{"compound": "CoNbZr", "space_group": "Imma, #74", "method": "DFT (r2SCAN)", "total magnetic moment [μB/formula unit]": 0.00}
{"compound": "VNiAg2F7", "space_group": "Imma, #74", "method": "PBE+U", "total spin moment [μB per formula unit]": 0.00}
{"compound": "Sr2RuSnO6", "space_group": "P4/mmm", "method": "DFT (PBE)", "remark": "another spin order may be lower", "total magnetic moment [μB/formula unit]": 1.53}
{"compound": "NbCoNiAl", "space_group": "F-43m", "method": "hybrid DFT (HSE06)", "remark": "other calculations of this phase find no net moment", "M_tot per f.u. [μ_B]": 2.65}
{"compound": "TiBr2", "space_group": "Fd-3m", "method": "r2SCAN+U+rVV10", "total spin moment per formula unit [μB]": 0.00}
{"compound": "orthorhombic trichromium dicarbide", "method": "DFT (PBE)", "total spin moment per formula unit [μB]": 0.00}
{"compound": "InAu2Ag2", "space_group": "C2/c, #15", "method": "DFT (r2SCAN)", "magnetic moment [μB per formula unit]": 0.00}
{"compound": "Sn3MoVTe10", "space_group": "Cm, #8", "method": "DFT (PBEsol)", "remark": "another spin order may be lower", "net moment [μB/formula unit]": 0.9}